We ran DFT-r2SCAN on BaRhPd2Ga4 (space group R-3m) and found that its volume of the conventional unit cell (hexagonal axes) is 464.0 Å³, its number of atoms in the cell is 24 and its volume per atom is 19.33 Å³. When Heusler Pd2HfAl is calculated with DFT-r2SCAN, the volume of the conventional unit cell is 260.5 Å³, the number of formula units Z is 4 and the volume per atom is 16.28 Å³. We ran DFT-PBEsol on the Mn-Co-Ru-Sn compound MnCoRuSn (space group Pmmm, No. 47) and found that its volume of the conventional unit cell (4 atoms) is 55.52 Å³. We ran PET-OMat-S+D3(BJ) (machine-learned potential) on Mg2In2S2Se3 (space group P-3m1) and found that its volume of the conventional unit cell is 217.5 Å³ and its number of atoms in the cell is 9. We ran revPBE+D3 on TlPbI3 (thallium lead iodide) (space group Cmcm, No. 63) (remark: D3 may have made this false) and found that its volume of the conventional unit cell is 846.4 Å³, its number of formula units Z is 4 and its volume per atom is 42.32 Å³. When SnC2O4 (space group C2/c, No. 15) is calculated with DFT-PBE, the volume of the conventional unit cell is 478.5 Å³ and the number of formula units Z is 4. When the Ti-Rh-Au compound Ti6RhAu (space group Pm-3, No. 200) is calculated with DFT-r2SCAN, the volume of the conventional unit cell (8 atoms) is 129.2 Å³. We ran PET-OMAD-S (machine-learned potential) on MgScCu2 (space group Fm-3m) and found that its volume of the conventional unit cell is 250.6 Å³, its number of atoms in the cell is 16 and its volume per atom is 15.66 Å³. When the Pd-Ag compound PdAg5 (space group Cmmm, No. 65) is calculated with EAM (force field), the volume of the conventional unit cell is 199.4 Å³, the number of formula units Z is 2 and the volume per atom is 16.62 Å³. When Ba3SiO (space group Pnma, No. 62) is calculated with DFT-r2SCAN, the volume of the conventional unit cell is 618.4 Å³, the number of formula units Z is 4 and the volume per atom is 30.92 Å³. When GeSn5C2 (space group P3m1, No. 156) is calculated with DFT-PBEsol, the volume of the conventional unit cell is 176.9 Å³, the number of formula units Z is 1 and the volume per atom is 22.11 Å³. When Rb2SiF6 (space group Fm-3m, No. 225) is calculated with vdW-DF, the volume of the conventional unit cell (Z = 4) is 612.0 Å³. When AlB2Sb3 (space group P3m1, No. 156) is calculated with PBE+D3(BJ), the volume of the conventional unit cell is 234.4 Å³, the number of atoms in the cell is 12 and the volume per atom is 19.54 Å³. When BaRh2P2 (barium rhodium phosphide) (space group I4/mmm, No. 139) is calculated with DFT-r2SCAN, the volume of the conventional unit cell is 198.1 Å³ and the number of atoms in the cell is 10. When the Ni-Cu-Al compound Ni2CuAl4 (space group Cm, No. 8) is calculated with SevenNet-0 (machine-learned potential), the volume of the conventional unit cell is 189.4 Å³, the number of atoms in the cell is 14 and the volume per atom is 13.53 Å³. We ran PET-MAD-S 1.6 (machine-learned potential) on the Ca-Mg-La compound Ca3Mg3La4 (space group P2/m, No. 10) (remark: doubtful: the cells may differ in a second way, such as a distortion that only some of them made, so their differences needn't come from the stated change) and found that its volume of the conventional unit cell is 338.1 Å³ and its number of atoms in the cell is 10. When VReF6 (vanadium rhenium fluoride) (space group R-3, No. 148) is calculated with r2SCAN+U, the volume of the conventional unit cell (hexagonal axes) is 328.3 Å³ and the number of formula units Z is 3. When ZrTaSi (space group I4/mmm) is calculated with TM, the volume of the conventional unit cell (12 atoms) is 215.0 Å³. We ran SevenNet-l3i5 (machine-learned potential) on ordered Zn0.75Cd0.25O (space group P-43m, No. 215) and found that its volume of the conventional unit cell (8 atoms) is 107.7 Å³ and its volume per atom is 13.46 Å³. We ran r2SCAN-L on BeHgMg2S4 (beryllium mercury magnesium sulfide) (space group R3m, No. 160) and found that its volume of the conventional unit cell (hexagonal axes, Z = 3) is 507.8 Å³. We ran rVV10 on Mg2LaPd2 (space group I4/mmm) and found that its volume of the conventional unit cell (10 atoms) is 220.9 Å³. When ScAl4CON3 (space group R3m) is calculated with DFT-r2SCAN, the volume of the conventional unit cell (hexagonal axes, 30 atoms) is 325.2 Å³ and the volume per atom is 10.84 Å³. We ran DFT-r2SCAN on BiFeO3 (bismuth iron oxide) (space group Pna2_1, No. 33) and found that its volume of the conventional unit cell (20 atoms) is 269.6 Å³. We ran DFT-PBEsol on Ga4Al2N3P3 (space group P3m1) and found that its volume of the conventional unit cell is 181.7 Å³ and its number of formula units Z is 1. We ran DFT-r2SCAN on LaPdHg (space group P-62m) and found that its volume of the conventional unit cell (9 atoms) is 214.0 Å³. We ran r2SCAN+rVV10 on AgMg2GaTe4 (silver magnesium gallium telluride) (space group I-42m, No. 121) and found that its volume of the conventional unit cell (16 atoms) is 508.3 Å³. We ran DFT-r2SCAN on the Zr-V-Mn compound Zr2V3Mn (space group R-3m, No. 166) and found that its volume of the conventional unit cell (hexagonal axes) is 285.3 Å³, its number of formula units Z is 3 and its volume per atom is 15.85 Å³. We ran r2SCAN+U on CuB2O4 (space group P42/mnm) and found that its volume of the conventional unit cell (14 atoms) is 114.1 Å³. We ran DFT-HSE06 on Rb2VCl3F (space group Immm) (remark: not the ground state) and found that its volume of the conventional unit cell (14 atoms) is 360.0 Å³. When hcp Ru (space group P63/mmc) is calculated with WC, the volume of the conventional unit cell is 26.96 Å³ and the number of atoms in the cell is 2. We ran MACE-MPA-0 (machine-learned potential) on AgNi2In (space group P4/mmm) and found that its volume of the conventional unit cell (4 atoms) is 59.12 Å³. When PbGeSi4N8 (space group I-4, No. 82) is calculated with DFT-PBEsol, the volume of the conventional unit cell is 307.2 Å³ and the number of atoms in the cell is 28.